Simulation summary

amorphous Si0.56B0.44Ox; r2SCAN+rVV10 (remark: a learned potential made the glass); density: 2.056 g/cm³; Young's modulus: 41.872 GPa; mean coordination of the cations: 3.560; mean bond length: 1.524 Å; formation energy: -2.789 eV/atom
orthorhombic CdNdCsTe3 [Cmcm, no. 63]; r2SCAN+rVV10; density: 5.56 g/cm³; energy above competing phases: -22 meV/atom [lab value: density = 5.596 g/cm³ (orthorhombic, X-ray density)]
triclinic NiMgSb2O7 [P-1, no. 2]; r2SCAN+U; density: 5.90 g/cm³; energy above competing phases: 64 meV/atom
tetragonal AlGa2BN4 [P-42m, no. 111]; r²SCAN; density: 5.036 g/cm³; mean distance to the nearest neighbour: 1.747 Å; lattice constant a: 4.253 Å; lattice constant c: 4.253 Å; mean distance from the N site to its first shell of neighbours: 1.646 Å
monoclinic ordered Mg0.8Hg0.2O [C2/m, no. 12]; r²SCAN; density: 6.032 g/cm³; mean distance to the nearest neighbour: 2.087 Å; lattice constant a: 10.23 Å; lattice constant b: 3.056 Å; lattice constant c: 7.665 Å; β of the conventional cell: 119.8 °
rhombohedral Ni4ScP2 [R-3m, no. 166]; r²SCAN; density: 6.56 g/cm³; energy above competing phases: 125 meV/atom; cohesive energy: 4.92 eV/atom; states at Fermi level: 0.77 per eV per atom
hexagonal WP [P63/mmc, no. 194], initial structure: wurtzite; r²SCAN; density: 10.11 g/cm³; mean distance to the nearest neighbour: 2.349 Å; lattice constant a: 4.069 Å; lattice constant c: 4.923 Å; shortest distance from W to another atom: 2.349 Å [lab value: WP (Pnma): density = 12.4 g/cm³]
cubic HfCdF6 [Fm-3m, no. 225]; r²SCAN; density: 4.477 g/cm³; mean distance to the nearest neighbour: 2.027 Å; lattice constant a: 8.438 Å; mean distance from the Hf site to its 6 nearest neighbours: 2.000 Å
orthorhombic AgSrAs [Immm, no. 71]; r²SCAN; density: 5.923 g/cm³; mean distance to the nearest neighbour: 2.849 Å; lattice constant a: 4.506 Å; lattice constant b: 7.974 Å; lattice constant c: 8.441 Å; shortest distance from Ag to another atom: 2.626 Å
cubic BiSb4S8 [F-43m, no. 216]; r2SCAN+rVV10; density: 4.35 g/cm³
amorphous Zr0.29Y0.27Cu0.22Ti0.22; r²SCAN (remark: a learned potential made the glass); density: 5.72 g/cm³
monoclinic Sn4BiPTe4 [Cm, no. 8]; r²SCAN; density: 6.54 g/cm³; cohesive energy: 2.96 eV/atom